{"compound": "B6P5As", "space_group": "Cm", "method": "mBJ", "remark": "doubtful", "effective mass of electrons [m0]": 0.33}